Computed values

1. Ba1 Mn1 O8 V2 (C2/m): hybrid DFT (HSE06) electronic contribution to the dielectric constant 4.23, index of refraction (n) 2.06, birefringence magnitude 0.191, reflectivity below the band gap 0.119, electronic dipole polarizability 21.6 Å³ per formula unit